Computed values

With PBE+D3(BJ), we obtain for monoclinic ZrPtS4 [P2/c, #13] a unit cell volume of 240.8 Å³, a number of formula units Z of 2 and a volume per atom of 20.07 Å³.

Calculations on rhombohedral Ca3Pd7B2 [R-3m, #166] with r²SCAN yield a unit cell volume (hexagonal axes, Z = 3) of 595.8 Å³.

With CHGNet 0.3.0+D3(BJ) (machine-learned potential), we obtain for trigonal ordered SnTe0.25S0.75Se [P3m1, #156] a unit cell volume of 292.4 Å³ and a number of atoms in the cell of 12.

With HSE06, we obtain for triclinic K2SrTaNb5Cl18 [P1, #1] a unit cell volume (27 atoms) of 679.3 Å³.